First-principles data

Task: estimate the MN12-SX result for Ta$_2$BeNb$_3$ in R$\bar{3}$m.
Answer: theoretical electronic band gap 0.0 eV